Pt2VMoSe8 (P2/m) by HSE -> net moment 0.28 μB per atom
InSe3 (P1) by r2SCAN+rVV10 and r2SCAN -> strongest Raman line 207 cm-1, strongest Raman line percent of area 17, strongest Raman line efficiency 15000 ×10⁻⁹ per cm per sr, total Raman efficiency 91000 ×10⁻⁹ per cm per sr, mean electronic permittivity 8.53
Ni4S (P-421c) by r²SCAN -> mean interband ε2 from 800 to 2500 nm 40
CaC4 (Cmcm) by r²SCAN -> energy of formation 0.04 eV per atom
MoVTi3C5 (Cm) by GGA-PBEsol -> longitudinal speed of sound in a polycrystal 9.880 km/s, transverse speed of sound in a polycrystal 5.982 km/s, elastic Debye temperature 924.2 K
Sn3AlPt4Ca2 (P-4m2) by r²SCAN -> states at the Fermi level 0.47 per eV per atom
In3GaPSb3 (R3m) by PET-MAD-S 1.6 (machine-learned potential) -> lowest optical phonon at the zone centre (negative if imaginary) 31.45 cm⁻¹
Lu4Hf3O12 (P-1) by r²SCAN -> rms displacement along one axis at 298 K (Lu) 0.062 Å, rms displacement along one axis at 298 K (Hf) 0.059 Å, rms displacement along one axis at 298 K (O) 0.075 Å
ZrPaBa2O6 (P4/mmm) by r²SCAN -> plasma frequency 1.21 eV, rms Fermi velocity 1.30 ×10⁵ m/s, resistivity times mean free path 103 ×10⁻¹⁶ Ω m², lowest plasma frequency 0.38 eV, highest plasma frequency 1.46 eV, resistivity times mean free path along best axis 85.0 ×10⁻¹⁶ Ω m²
Np3Cs4Si4O17 (C2/m) by r²SCAN -> mean electron mass 6.20 electron masses
tetragonal Zr2Ni(110) with a tetragonal FePd(101) overlayer by r2SCAN+rVV10 -> work of separation 3.97 J/m², shortest distance across 2.80 Å, contact potential 1.35 eV
Li2FeV(PO4)2F2 (P-1) by r2SCAN+U -> nearest neighbours (P–O) 1.52 Å, nearest neighbours (Li–F) 1.89 Å, nearest neighbours (V–O) 1.94 Å, nearest neighbours (Fe–O) 1.96 Å
CeCsTe2 (R-3m) by r2SCAN+rVV10 -> largest spin moment within a sphere 1.05 μB
SnFeCs2Br6 (Immm) by r2SCAN+U+rVV10 -> energy of formation -1.35 eV per atom
InPd2Ca2 (Cmmm) by r²SCAN -> mean Bader charge (Ca) 1.37 e, mean Bader charge (Pd) -1.10 e, mean Bader charge (In) -0.53 e
lithium imide (Pnma) by r²SCAN -> electron density of states mass 0.57 m_e, effective density of conduction states at 300 K 1.1e+19 per cm³, distance to the next conduction band 1.58 eV, hole mass 1.7 m_e, hole density of states mass 4.0 m_e, effective density of valence states at 300 K 2e+20 per cm³
Be3SrO4 (P-62c), Sr vacancy (V(Sr)) by r2SCAN with HSE06 band edges (remark: further charges may be stable) -> emission width at 300 K (electron capture at charge -1) 0.80 eV
PdTiGe (P-62m) by r²SCAN -> rms displacement along one axis at 298 K (Ti) 0.077 Å, rms displacement along one axis at 298 K (Pd) 0.084 Å, rms displacement along one axis at 298 K (Ge) 0.077 Å
hexagonal BaTiO3 (P63/mmc), La on Ba's site, site 2b at 0 0 0.25 by HSE (remark: The perfect crystal gains by a distortion that a defect or a carrier set off in another calculation, so it is probably unstable at 0 K, and these numbers are for the undistorted form) -> transition level above valence band (+1/0) 3.32 eV, transition level below conduction band (+1/0) 0.00 eV
RhK2O2F (P-3m1) by GGA-PBEsol (remark: without LO-TO splitting) -> top optical phonon 503 cm⁻¹
ordered Ba0.2Ca0.8Te (R-3m) by r2SCAN+rVV10 -> shear modulus 25 GPa, Young's modulus 62 GPa
PtMn2N (Pmmn) by r²SCAN -> states at the Fermi level per eV per atom of its element (Mn 3d) 0.28, states at the Fermi level per eV per atom of its element (Pt 5d) 0.24, states at the Fermi level per eV per atom of its element (N 2p) 0.20
AlCuAu2 (C2/m) by r²SCAN -> states at the Fermi level per eV per atom of its element (Au 5d) 0.078, states at the Fermi level per eV per atom of its element (Cu 3d) 0.093, states at the Fermi level per eV per atom of its element (Al 3p) 0.33
MnCaSi2O6 (R-3), -3% uniaxial strain along [11-20], other dimensions held by SevenNet-l3i5 (machine-learned potential) -> lowest optical phonon at the zone centre (negative if imaginary) 105.8 cm⁻¹
TiLa2CaO6(11-3) surface (P21/c) by r²SCAN -> surface energy 0.97 J/m²
double perovskite Ca2NaIO6, Li incorporated on the Ca sublattice (Li(Ca)), in equilibrium with the phases into which the crystal would decompose by r2SCAN with HSE06 band edges (remark: further charges may be stable) -> formation energy with Fermi level at valence band top (charge +1) 2.79 eV, formation energy with Fermi level at valence band top (charge 0) 1.97 eV, formation energy with Fermi level at valence band top (charge -1) 3.58 eV
CuY2KS4 (Cmcm), at 300 K by r²SCAN -> cubic forces at classical thermal displacements percent of harmonic 20, four phonon percent of heat carrying phonons scattering 12, tunnelling percent of conductivity 5
CdBeTe2 (I-42d), Li on Cd's site by DD-RSH-CAM -> transition level above valence band (0/-1) 0.06 eV, transition level below conduction band (0/-1) 2.95 eV
Mg3ZnO4 (Cmmm), interstitial H, in the growth that favours it most by r2SCAN with HSE06 band edges -> formation energy with Fermi level at valence band top (charge 0) 4.25 eV, formation energy with Fermi level at valence band top (charge -1) 8.16 eV
Al3PtNi2 (P4/mmm) by r²SCAN -> states at the Fermi level 0.36 per eV per atom
Al3Mn2 (P4132) by r²SCAN -> largest atomic moment 2.67 μB, magnetisation 0.00 T, size of the spin polarisation at Fermi level 0.00 %, lead of parallel spins over the best other order -131 meV per magnetic atom
Ca2Pt5P2 (P4/mmm) by r²SCAN -> width of hyperbolic range 0.00 eV, mean interband ε2 from 800 to 2500 nm 39